When Ag1 La2 Tb1 (P4/mmm) is calculated with hybrid DFT (HSE06), the density of states within about 0.2 eV of the Fermi level is 0.885 states/eV per atom, the spin polarisation near the Fermi level is -18.28 % and the largest spin moment on one atom is 6.640 μB.
When Cu6Zn2N (P4/mmm) is calculated with vdW-DF, the density of states within about 0.2 eV of the Fermi level is 0.265 states/eV per atom.
We ran DFT (r2SCAN) on Cd4 Li5 (P-3m1) (in the unit cell of Li5In4) and found that its density of states within about 0.2 eV of the Fermi level is 0.362 states/eV per atom.
When Co1 Mn2 N1 (P-6m2) is calculated with DFT (PBEsol), the density of states within about 0.2 eV of the Fermi level is 1.127 states/eV per atom, the mean Fermi velocity is 2.320 10⁵ m/s, the spin polarisation near the Fermi level is 19.21 % and the largest spin moment on one atom is 1.002 μB.